| Formula | Space group | Case | Functional | Result | measured |
|---|---|---|---|---|---|
| NaCl-type strontium monoselenide | - | +3% (001) biaxial strain | HSE06@PBE | calculated band gap 3.14 eV | unstrained SrSe (NaCl structure, Fm-3m): band gap = 3.81 eV (2 K, indirect, X-Gamma) |
| Al3Ga2InP6 | Cm, no. 8 | [001] axis strained uniaxially by +1.6% | DFT (PBEsol) | longest distance from P to its first shell of neighbours 2.534 Å; mean transverse strain -0.522 % | - |
| BeOs2Si | P4/mmm, no. 123 | - | r²SCAN, from the Fermi surface | mean plasma frequency 8.78 eV | - |
| tetragonal bismuthyl iodide | P4/nmm, no. 129 | - | DFT (r2SCAN) | hole mass (harmonic mean over directions) 0.630 m_e | - |